Simulation summary

crystal & space group & method & result \\
\hline
HfSn3S6Te2 & P3m1 & r2SCAN+D3(BJ)+SOC & cell volume V 299.3 Å³; number of formula units Z 1 \\
Ni2CuBe3 & P6/mmm & r2SCAN meta-GGA & volume of the unit cell (Z = 1) 58.98 Å³ \\